1. rhombohedral ordered ZnTe0.75S0.25 [R3m]: r²SCAN shear modulus 26 GPa, Young's modulus 68 GPa
2. LiCaGaN2 [P21/c], at 300 K: r²SCAN lattice thermal conductivity 8.1 W/(m K), isotopically pure lattice thermal conductivity 8.2 W/(m K), lattice thermal conductivity in 100 nm grains 5.0 W/(m K), lattice thermal diffusivity 3.0 mm²/s, isochoric heat capacity 2.70 MJ/(m³ K), heat capacity weighted anharmonic linewidth percent of frequency 1.7
3. orthorhombic Li2PtO2 [Immm], element: Li: HSE06 mean binding energy of the Li 3.67 eV, mean voltage for removing all the Li 3.67 V, swelling with the Li, against the emptied crystal 18.7 %, energy above rivals with all the Li removed 572 meV per atom, calculated band gap with all the Li removed 0.00 eV
4. FeCuZn [I4mm]: r²SCAN plasma frequency 7.00 eV, rms Fermi velocity 7.23 ×10⁵ m/s, resistivity times mean free path 8.65 ×10⁻¹⁶ Ω m², lowest plasma frequency 6.92 eV, highest plasma frequency 7.14 eV, resistivity times mean free path along best axis 8.22 ×10⁻¹⁶ Ω m²